Calculations on Sr2MnUS5 [Cmc21] with DFT (r2SCAN) yield a zz component of the Mn electric-field-gradient tensor in its principal axis system of 6.07 ×10²¹ V/m², an EFG asymmetry parameter η at the Mn site of 0.50, a magnitude of C$_{Q}$(Mn) of 48.4 MHz and a highest Mn NQR frequency of 13.9 MHz.

With HSE03, we obtain for Rh$_{2}$FeNb$_{3}$ [P4/mmm] (remark: doubtful) a frequency of the lowest Γ-point optical mode (negative values denote imaginary frequencies) of 15.85 1/cm.

Calculations on C$_{13}$H$_{21}$NO$_{2}$ [P$\bar{1}$] with r²SCAN+rVV10 shifted to the HSE06 gap yield a refractive index at 589 nm in a direction 18° from the b axis of 1.56, a n(589 nm) at 36° from c of 1.72 and a n(589 nm) at 48° from the a axis of 1.74.

With r²SCAN+U, we obtain for CrPO4 [P-1] a net spin moment of 0.00 μB per atom.

With DFT (r2SCAN), we obtain for Sn$_{4}$IrRhLa$_{2}$ [Amm2] an absorptive part of the interband relative permittivity at 3 eV of 11 and an absorptive part of the interband relative permittivity at 5 eV of 9.6.

Calculations on CaTe$_{2}$O$_{5}$ [P2$_{1}$/c] with DFT (r2SCAN) (remark: without LO-TO splitting) yield an ω$_{max}$(Γ) of 796 1/cm.

With DFT (r2SCAN), we obtain for MnCo [Cmmm] a shear modulus G of 87.3 GPa, a Young's modulus of 220 GPa, a Poisson ratio (ν) of 0.26, a crystal density of 7.98 g/cc, a hydrostatic bulk modulus of 152 GPa and a universal anisotropic index of 1.8.

Calculations on In$_{5}$AuSc$_{6}$ [Cmmm] with DFT (r2SCAN) yield a net spin moment of 0.00 μB per atom.

Calculations on Ga$_{2}$Te$_{3}$ (gallium(III) telluride) [Cc] with DD-RSH-CAM with spin-orbit coupling yield a calculated energy gap of 1.31 eV. Experimentally, Ga2Te3 (sphalerite, F-43m) has a band gap of 1.35 eV (298 K).

Calculations on vacancy-ordered double perovskite cesium hexachlorotitanate with Boltzmann transport at a constant relaxation time (r²SCAN's bands fitted to HSE06's, with spin-orbit coupling) yield a (S²σ)_max for electron doping (CRTA, τ = 10 fs, T = 600 K) of 14.9 μW/(cm K²), a maximum n-type power factor along the best axis at 600 K (τ = 10 fs) of 14.9 μW/(cm K²), a power factor S²σ at optimal hole doping at 600 K for a relaxation time of 10 fs of 41.5 μW/(cm K²), a p-type PF_max (best axis, 600 K, τ = 10 fs) of 41.5 μW/(cm K²), an electron transport effective mass at 600 K and a carrier density of 10²¹ cm⁻³ of 8.02 m₀ and an n-type Seebeck coefficient S (CRTA, n = 10²¹ cm⁻³, T = 600 K) of -205.6 μV/K.

With DFT (r2SCAN), we obtain for delafossite LaCuO2 [R-3m] an optical permittivity ε$_{opt}$ of 4.57, an ionic part of the relative permittivity of 7.70, an optical index n of 2.14, a birefringence magnitude of 0.138, a normal-incidence reflectance below the band gap of 0.131 and an electronic polarizability of 9.39 Å³ per formula unit.

With DFT (r2SCAN), we obtain for Ir$_{2}$NbTi$_{3}$ [Cmmm] a plasma frequency of 4.27 eV, a Fermi velocity v$_{F}$ (rms) of 4.87 ×10⁵ m/s, a bulk resistivity × electron mean free path of 14.0 ×10⁻¹⁶ Ω m², a smallest intraband plasma frequency of 3.38 eV, a largest principal value of ω$_{p}$ of 4.94 eV and an electrical resistivity times electron mean free path (ρ·λ) for transport along the best axis of 9.88 ×10⁻¹⁶ Ω m².

Calculations on Pd21Ge8 [I41/a] (at 300 K) with DFT (r2SCAN) yield a phonon frequency below which 50% of the heat is carried of 29 1/cm and a phonon frequency below which 90% of the heat is carried of 118 1/cm.

With r²SCAN+U+rVV10, we obtain for MnAgK$_{3}$Cl$_{6}$ [R$\bar{3}$c] an energy above the ground-state hull of 0.0 meV atom⁻¹ and a crystal density of 2.92 g/cc.

With DFT (r2SCAN), we obtain for PtYLa$_{2}$ [Pnma] a plasma frequency of 1.87 eV, a Fermi velocity v$_{F}$ (rms) of 1.98 ×10⁵ m/s, a bulk resistivity × electron mean free path of 30.1 ×10⁻¹⁶ Ω m², a smallest intraband plasma frequency of 1.81 eV, a largest principal value of ω$_{p}$ of 1.92 eV and an electrical resistivity times electron mean free path (ρ·λ) for transport along the best axis of 28.0 ×10⁻¹⁶ Ω m².

With DFT (r2SCAN), we obtain for V$_{3}$AsN [Cmcm] a volume of 12.1 Å³/atom.

Calculations on n-type carriers in γ-gallium selenide with HSE06 with spin–orbit coupling yield a peak thermoelectric power factor per relaxation time at 300 K of 23 ×10¹⁰ W/(m K² s), a peak thermoelectric power factor per relaxation time at 600 K of 59 ×10¹⁰ W/(m K² s) and a peak thermoelectric power factor per relaxation time at 900 K of 94 ×10¹⁰ W/(m K² s).

With DFT (r2SCAN), we obtain for GaCuV$_{4}$C$_{2}$ [P$\bar{6}$m2] an average net Bader charge per V atom of 1.23 e, an average net Bader charge per Cu atom of -0.68 e, an average net Bader charge per Ga atom of -0.64 e and an average net Bader charge per C atom of -1.79 e.

With r²SCAN+rVV10 shifted to the HSE06 gap, we obtain for ReCs$_{2}$IBr$_{5}$ [I4mm] a refractive index in the long-wavelength limit of 2.01, an optical permittivity ε$_{opt}$ of 4.04, a real refractive index (589 nm) of 2.12, a long-wavelength birefringence of 0.059, a birefringence at 589 nm of 0.093 and a direct absorption edge (α = 1 μm⁻¹) of 2.92 eV.

Calculations on PtSc$_{3}$Si$_{3}$ [Pnma] with DFT (r2SCAN) yield a shear modulus G of 82 GPa and a Young's modulus of 202 GPa.

With r²SCAN+U+rVV10, we obtain for UMnLi$_{2}$Cl$_{8}$ [P2/m] a c-axis hole effective mass of 18 m₀ and a hole mass along the b-axis of 24 m₀.

Calculations on PtY$_{3}$Si$_{3}$ [C2/m] with DFT (r2SCAN) yield an absorptive part of the interband relative permittivity at 3 eV of 14 and an absorptive part of the interband relative permittivity at 5 eV of 9.1.

With DFT (r2SCAN), we obtain for ScNbCu [P4/nmm] a zz component of the Sc electric-field-gradient tensor in its principal axis system of -0.64 ×10²¹ V/m², an EFG asymmetry parameter η at the Sc site of 0.00, a magnitude of C$_{Q}$(Sc) of 3.40 MHz, a highest Sc NQR frequency of 0.729 MHz, a zz component of the Nb electric-field-gradient tensor in its principal axis system of 6.26 ×10²¹ V/m² and an EFG asymmetry parameter η at the Nb site of 0.00.

Calculations on cubic MgAu (110) on orthorhombic Si$_{2}$N$_{2}$O (010) with r²SCAN+rVV10 with HSE06 band edges (remark: this method failed a lab check: a barrier's change between two metals on one substrate) yield an electron Schottky barrier of 3.42 eV and a hole Schottky barrier of 3.23 eV.

With DFT (PBEsol), we obtain for hexagonal yttrium disilicide (shear strain of +1.2% between the [0001] and [1$\bar{1}$00] directions) an electronic density of states near the Fermi level (within about 0.2 eV) of 0.578 states/eV per atom, an average electron speed at the Fermi level of 6.967 10⁵ m/s, an E$_{strained}$ − E$_{unstrained}$ of 0.396 meV atom⁻¹ and a τ$_{shear}$ of 0.596 GPa.

Calculations on Ir$_{2}$CoSi$_{6}$ [P$\bar{3}$m1] with DFT (PBEsol) yield a calculated energy gap of 0.00 eV.

Calculations on Al$_{3}$Li$_{4}$Ge$_{3}$O$_{12}$Br sodalite (T = 600 K) with DFT (r2SCAN) yield a cubic force at classical thermal amplitudes (% of harmonic) of 22, a percent of heat-carrying phonon scattering due to four-phonon processes of 16 and a percentage contribution of tunneling to thermal conductivity of 20.

With r²SCAN with spin–orbit coupling, we obtain for ZnHgSe$_{2}$ [I$\bar{4}$2d] (remark: The undoped crystal's own electrons and holes change the coefficient by 10 μV/K or more up to 10¹⁸ per cm³ at 600 K and up to 10¹⁹ at 900 K, and the second set's often at heavier doping and lower temperature too. Those values, of which some even have their sign reversed, hang on the gap, and on giving electrons and holes the same relaxation time. r2SCAN usually makes a gap too narrow. HSE06 gives these bands a gap of 0.92 eV) an intrinsic Seebeck coefficient along the a axis at 300 K of -563 μV/K, an intrinsic Seebeck coefficient along the a axis at 600 K of -273 μV/K, an intrinsic Seebeck coefficient along the a axis at 900 K of -181 μV/K, a S$_{c}$ (undoped, 300 K) of -548 μV/K, a S$_{c}$ (undoped, 600 K) of -266 μV/K and a S$_{c}$ (undoped, 900 K) of -173 μV/K.

Calculations on MgCd2S3 [Imm2] (at 300 K) with DFT (r2SCAN) yield a phonon thermal conductivity (κ$_{ph}$) of 8.8 W/mK, a lattice thermal conductivity without isotope scattering of 9.1 W/mK, a lattice thermal conductivity κ$_{L}$ for 100 nm grains of 4.0 W/mK, a thermal diffusivity due to phonons of 5.7 mm²/s, a heat capacity at constant volume (C$_{v}$) of 1.55 MJ/(m³ K) and a heat-capacity-weighted anharmonic linewidth-to-frequency ratio in percent of 1.3.

Calculations on the (100) surface of Cd4SnSe5 [I4/mmm] (8.1 Å film) with HISS (remark: doubtful: this k-mesh is coarse for a metal) yield a surface electron affinity of 3.91 eV.

With r²SCAN+U, we obtain for PuCeNaCl$_{6}$ [P4$_{2}$nm] a calculated energy gap of 0.09 eV.

Calculations on MoScB$_{4}$ [Immm] with DFT (r2SCAN) yield a resistivity × MFP, worst axis of 14.7 ×10⁻¹⁶ Ω m².